DFT results

Task: estimate the DFT-PBEsol result for a substitutional As impurity at the Ir site (As_Ir) (site 1 of 2) in orthorhombic TaIr (Pmma) (site fraction 1/12).
Answer: substitutional energy 1.33 eV

Task: estimate the vdW-DF result for a substitutional Ni impurity at the Pd site (Ni_Pd) (4-fold site) in orthorhombic BaPd2P2 (Cmme) (site fraction 1/12) (remark: doubtful: it includes the strain energy of another functional's geometry).
Answer: substitutional energy 0.35 eV

Q: What does PET-OMat-S (machine-learned potential) give for a substitutional Bi impurity at the Sb site (Bi_Sb) (4-fold site) in tetragonal BaPd2Sb2 (P4/nmm) (site fraction 1/12)?
A: The substitutional energy is 0.37 eV.

Task: estimate the DFT-r2SCAN result for a substitutional Sb impurity at the P site (Sb_P) in tetragonal Ba4P2S (I41/amd) (site fraction 1/8).
Answer: substitutional energy 0.26 eV

Task: estimate the optB88-vdW result for In substituting for Sn in IrSn2 (Fm-3m) (1 in 16) (remark: doubtful: it includes the strain energy of another functional's geometry).
Answer: substitutional energy 0.02 eV

Q: What does DFT-HSE06 give for a substitutional Ag impurity at the Hg site (Ag_Hg) (site 1 of 3) in monoclinic BeHg5Te6 (Cm) (site fraction 1/15)?
A: The substitutional energy is 0.69 eV.

Task: estimate the r²SCAN+SOC result for Y substituting for Ba in Ba6IrPt2 (R-3) (1 in 24) (remark: doubtful: it includes the strain energy of another functional's geometry).
Answer: substitutional energy -0.21 eV

Q: What does DFT-r2SCAN give for a substitutional Cu impurity at the Pd site (Cu_Pd) in orthorhombic Mg2YPd (Cmcm) (site fraction 1/6)?
A: The substitutional energy is 1.45 eV.

Task: estimate the DFT-r2SCAN result for Ti substituting for Bi in LaIn2BiTe4 (P2/m) (1 in 4).
Answer: substitutional energy -1.03 eV

Q: What does DFT-PBEsol give for a substitutional Ga impurity at the B site (Ga_B) in AlB2-type zirconium boride (site fraction 1/16)?
A: The substitutional energy is 2.72 eV.

Q: What does GAM give for a substitutional P impurity at the S site (P_S) in a sheet of niobium(IV) sulfide (site fraction 1/24) (remark: doubtful: it includes the strain energy of another functional's geometry)?
A: The substitutional energy is 0.37 eV.

Task: estimate the DFT (LDA) result for a substitutional Ga impurity at the Ge site (Ga_Ge) in monoclinic ZnInGeN3 (P21) (site fraction 1/6) (remark: doubtful: it includes the strain energy of another functional's geometry).
Answer: substitutional energy 1.39 eV

Task: estimate the DFT-r2SCAN result for a substitutional Co impurity at the Ni site (Co_Ni) (site 3 of 3) in hexagonal WNi7 (P-6m2) (site fraction 1/21) (remark: doubtful: a missing or small moment may come from starting with too little spin, or none).
Answer: substitutional energy 0.39 eV

Task: estimate the r²SCAN+rVV10 result for a substitutional Mo impurity at the W site (Mo_W) in orthorhombic WCrO4 (Cmmm) (site fraction 1/4) (remark: not the ground state; doubtful: the cells may differ in a second way, such as a distortion that only some of them made, so their differences needn't come from the stated change).
Answer: substitutional energy 0.05 eV

Task: estimate the BEEF-vdW result for a substitutional Bi impurity at the Mo site (Bi_Mo) (site 2 of 2) in orthorhombic ZrMo2ReS8 (Pmm2) (site fraction 1/4) (remark: doubtful: it includes the strain energy of another functional's geometry).
Answer: substitutional energy 3.93 eV

Q: What does DFT-PBEsol give for a substitutional C impurity at the P site (C_P) (next to 3 Al and 1 In) in trigonal In5AlP2As4 (P3m1) (site fraction 1/8)?
A: The substitutional energy is 3.31 eV.

Q: What does DFT-PBEsol give for a substitutional Ga impurity at the Si site (Ga_Si) in orthorhombic MoIrSi (Pnma) (site fraction 1/8)?
A: The substitutional energy is 1.48 eV.

Task: estimate the DFT-r2SCAN result for a substitutional S impurity at the Cl site (S_Cl) (6-fold site) in tetragonal Cs2ScCl5 (P4/mmm) (site fraction 1/20).
Answer: substitutional energy 3.08 eV

Task: estimate the r²SCAN+D3(BJ) result for Hf substituting for Sc (site 2 of 2) in MgSc4Ag5 (P4/mmm) (1 in 16) (remark: doubtful: it includes the strain energy of another functional's geometry).
Answer: substitutional energy 0.90 eV

Q: What does BEEF-vdW give for Ga substituting for Co (next to 8 Co) in Fe3Co5 (R-3m) (1 in 20) (remark: doubtful: it includes the strain energy of another functional's geometry)?
A: The substitutional energy is -0.91 eV.

Q: What does r²SCAN+rVV10 give for Sb substituting for Se (site 4 of 4) in YSeF (P21/m) (1 in 16)?
A: The substitutional energy is 3.79 eV.

Q: What does DFT-r2SCAN give for Y substituting for La in Rb2AcLaSe4 (P2/m) (1 in 4)?
A: The substitutional energy is 0.38 eV.

Q: What does rVV10 give for Ta substituting for Nb (site 1 of 2) in NbWS4 (Cm) (1 in 6)?
A: The substitutional energy is 0.03 eV.

Task: estimate the DFT-PBEsol result for Zr substituting for Sr in SrPdAgSi2 (I-4m2) (1 in 5).
Answer: substitutional energy 0.20 eV